Simulation summary

crystal	space group	system	theory	remark	result	experimental value
orthorhombic Ni3HgAlGa	Pmmm, no. 47	-1% biaxial strain parallel to (001)	PBEsol+DMFT	-	largest lasting moment of a d shell in the paramagnet 0.065 μB; largest instantaneous moment of a d shell 0.946 μB; mass enhancement of the quasiparticles 1.235	-
monoclinic Sr2BN2I	P2_1/m, no. 11	-	r²SCAN shifted to the HSE06 gap	-	onset of direct absorption at 1 per μm 4.53 eV; calculated onset above band gap 0.89 eV; onset of direct absorption at 10 per μm 5.07 eV; direct absorption at 589 nm 0.00 per μm; efficiency of an ideal solar cell 0.5 μm thick by direct absorption 0.0 %	-
monoclinic IrAgCu3	Cm, no. 8	+1.2% biaxial strain parallel to (001)	PET-OMAD-S (machine-learned potential)	-	lowest optical phonon at the zone centre (negative if imaginary) 54.93 cm⁻¹	-
tetragonal Cd3SnSe4	I-42m, no. 121	-	r²SCAN+D3(BJ)	doubtful	electron effective mass 0.77 m_e	-
monoclinic KSrPTe4	P2_1/m, no. 11	-	r²SCAN+rVV10	-	nearest neighbours (P–Te) 2.45 Å; nearest neighbours (Sr–Te) 3.33 Å; nearest neighbours (K–Te) 3.56 Å	-
rhombohedral ordered Ba1.5Sr0.5ZnWO6	R3m, no. 160	Ba vacancy (V_{Ba}), on the 3a site, fractional coordinates 0, 0, 0.25	r²SCAN with HSE06 band edges	-	zero phonon line (electron capture at charge +2) 3.05 eV	-
Zn3Mn9O16	P-4m2	-	HSE	-	calculated band gap 2.77 eV	-
MgSiO3 post-perovskite	Cmcm, no. 63	uniaxial strain ε = +2% along [010]	HSE06+BSE	-	refractive index at 589 nm with excitons 1.859	unstrained MgSiO3 (enstatite (orthorhombic)): refractive index 1.65 (at 589 nm, single value)
rhombohedral Mg3NbFe8	R3m, no. 160	-	r²SCAN	metallic, and in good metals electrons carry most of the heat	bulk over shear modulus 1.66; longitudinal sound speed 5.78 km/s; transverse sound speed 3.34 km/s; mean sound speed 3.71 km/s; Debye temperature 458 K; minimum lattice thermal conductivity 1.2 W/(m K)	-
triclinic SrAgI6	P-1, no. 2	-	GGA-PBEsol	-	transverse speed of sound in a polycrystal 0.899 km/s; elastic Debye temperature 85.82 K	-
monoclinic ordered Sc0.5Ga0.25Al0.25N	P2/m, no. 10	-	GW (G₀W₀@r²SCAN)	-	calculated smallest direct gap 2.348 eV	-
tetragonal K2TcF6	P4_2/mnm, no. 136	-	HSE	-	calculated least direct gap 5.90 eV	-
orthorhombic FrZnI3	Cmc2_1, no. 36	at T = 300 K	r²SCAN+rVV10	-	median free path (heat carriers) 4.1 nm; median speed (heat carriers) 0.96 km/s; median lifetime (heat carriers) 3.9 ps	-
monoclinic C7H9NO	Pc, no. 7	-	r²SCAN+rVV10	-	hole mass (at 13° from [101]) 6.9 m_e; hole mass (at 7° from [10−1]) 11 m_e; hole mass (along b) 30 m_e	-
orthorhombic Pb3TiO6	Cmc2_1, no. 36	-	r²SCAN + SOC	The undoped crystal's own electrons and holes change the coefficient by 10 μV/K or more up to 10¹⁸ per cm³ at 900 K, and the second set's often at heavier doping and lower temperature too. Those values hang on the gap, and on giving electrons and holes the same relaxation time. r2SCAN usually makes a gap too narrow. HSE06 gives these bands a gap of 1.93 eV	undoped Seebeck coefficient (900 K) -198 μV/K	-
Pd2VTe6	Pnnm	-	r²SCAN+rVV10	-	magnetic moment 0.00 μB/atom	-
fergusonite-type EuTaO4	-	-	r²SCAN	-	rms displacement at 298 K (Eu, a) 0.063 Å; rms displacement at 298 K (Eu, b) 0.064 Å; rms displacement at 298 K (Eu, c) 0.065 Å; rms displacement at 298 K (Ta, a) 0.059 Å; rms displacement at 298 K (Ta, b) 0.064 Å; rms displacement at 298 K (Ta, c) 0.054 Å	-
CeAs5	P21/m	-	r²SCAN	-	density of states within about 0.4 eV of the Fermi level 0.659 states/eV per atom; spin polarisation near the Fermi level 66.37 %; largest spin moment on one atom 0.823 μB	-
trigonal Ge2As2TeSe4	P-3m1, no. 164	-	HSE06+D3	-	volume 22.1 Å³/atom	-
Ba3Si4	P42/mnm	electrons	r²SCAN + SOC	The undoped crystal's own electrons and holes change the coefficient by 10 μV/K or more up to 10¹⁹ per cm³ at 300 K, up to 10²⁰ at 600 K and up to 10²⁰ at 900 K, and the second set's often at heavier doping and lower temperature too. Those values hang on the gap, and on giving electrons and holes the same relaxation time. r2SCAN usually makes a gap too narrow. HSE06 gives these bands a gap of 0.33 eV	highest power factor over relaxation time (300 K) 13 ×10¹⁰ W/(m K² s); highest power factor over relaxation time (600 K) 27 ×10¹⁰ W/(m K² s); highest power factor over relaxation time (900 K) 36 ×10¹⁰ W/(m K² s)	-
trigonal KPbMnBr6	P-31c, no. 163	-	r²SCAN+U+rVV10	-	calculated band gap 0.15 eV	-
cubic Cs2AsBrCl6	Fm-3m, no. 225	-	r²SCAN+rVV10 shifted to the HSE06 gap	-	refractive index at long wavelengths 2.87; electronic permittivity 8.25; refractive index at 589 nm 0.54; onset of direct absorption at 1 per μm 1.09 eV; calculated onset above band gap 0.52 eV; onset of direct absorption at 10 per μm 1.30 eV	-
tetragonal SrRh2Ga2B	P4/mmm, no. 123	-	r²SCAN	-	absorption of a small sphere in water (400 to 700 nm) 17 μm²/μm³; absorption of a small sphere in water (700 to 1350 nm) 6.8 μm²/μm³	-
tetragonal NaCd2AlS4	I-42m, no. 121	-	r²SCAN	-	calculated band gap 2.48 eV	-
orthorhombic Cd3(BO3)(PO4)	Pna2_1, no. 33	-	r²SCAN	-	energy above hull 0.0 meV/atom; cohesive energy 4.72 eV/atom; density 5.45 g/cm³	-
tetragonal ordered ZnSn0.5Si0.5As2	I-42m, no. 121	-	HSE	-	volume 23.4 Å³/atom	-
tetragonal TaZr2CN2	I4mm, no. 107	-	r²SCAN+SOC	-	density of states within about 0.2 eV of the Fermi level 0.280 states/eV per atom	-
cubic Pb2Pm2O7	Fd-3m, no. 227	-	r²SCAN	-	formation energy -2.30 eV/atom	-
monoclinic Y2H2SeS3	Pm, no. 6	under uniaxial strain of +1.5% in the [010] direction, other dimensions fixed	rVV10	without LO-TO splitting	highest zone-center phonon 2537 cm-1	-
trigonal RbSbSeO6	P312, no. 149	-	r²SCAN	-	quadrupole coupling size (Sb) 82.5 MHz; highest NQR line (Sb) 24.7 MHz; field gradient Vzz (Se) 1.21 ×10²¹ V/m²; field gradient's asymmetry (Se) 0.00; field gradient Vzz (O) 14.4 ×10²¹ V/m²; field gradient's asymmetry (O) 0.74	-
Rb5CuP2	P63/mmc	-	r²SCAN+rVV10	-	field gradient Vzz (Cu) -10.3 ×10²¹ V/m²; field gradient's asymmetry (Cu) 0.00; quadrupole coupling size (Cu) 54.8 MHz; highest NQR line (Cu) 27.4 MHz; field gradient Vzz (P) -0.37 ×10²¹ V/m²; field gradient's asymmetry (P) 0.00	-
SrCaAlSi2	Pnma	-	GGA-PBEsol	-	volume 22.4 Å³/atom	-